compound  space group  functional  result
WMoS$_4$  P$\bar{6}$m2  optB88-vdW  cell volume V 110.8 Å³; number of formula units Z 1
Pt$_5$InAl$_4$  P4/mmm  LDA  cell volume V 147.6 Å³; number of atoms in the cell 10
CuSn$_3$Zn$_2$O$_6$  Cmm2  rev-vdW-DF2  cell volume V (Z = 2) 426.7 Å³
TlCdBr$_3$  Pnma  r2SCAN  cell volume V (20 atoms) 612.0 Å³
Ca$_2$Au$_3$Ag  Fmmm  r2SCAN  cell volume V (48 atoms) 1096 Å³
TaIrCo  P63/mmc  MACE-MPA-0 (machine-learned potential)  cell volume V 84.21 Å³; number of formula units Z 2
3R-MoSSe  R3m  LDA  cell volume V (hexagonal axes, 9 atoms) 162.2 Å³; volume per atom 18.02 Å³
BaMg$_2$As$_2$O$_8$  R$\bar{3}$  SevenNet-l3i5 (machine-learned potential)  cell volume V (hexagonal axes) 533.3 Å³; number of atoms in the cell 39